CdHgSe2 (P3m1); optB88-vdW; lowest Γ-point phonon frequency excluding acoustic modes (imaginary reported as negative): 20.08 cm^-1
Hg<sub>4</sub>Pb<sub>2</sub>Se<sub>3</sub>S<sub>3</sub> (P1), (001) plane strained biaxially by +2%; r2SCAN meta-GGA; lowest Γ-point phonon frequency excluding acoustic modes (imaginary reported as negative): 15.12 cm^-1; mean clamped-ion dielectric constant: 8.263; zero-frequency electronic refractive index (directional average): 2.875